Computed values

PBE+D3 run on LaRh in Cmcm finished: unit cell volume (8 atoms) = 182.6 Å³
optB88-vdW run on SiSe2 in C222 finished: unit cell volume = 156.6 Å³, number of atoms in the cell = 6